r²SCAN+U run on CsK2V3F12 in P-1, No. 2 finished: atomic volume = 17 Å³ per atom
EAM (force field) run on TaPt5 in C2/m, No. 12 finished: atomic volume = 16 Å³ per atom
r²SCAN+rVV10 run on Hf(SO4)2 in Pnma, No. 62 finished: atomic volume = 11 Å³ per atom
r²SCAN+rVV10 run on Ba2Sb in I4/mmm, No. 139 finished: atomic volume = 47 Å³ per atom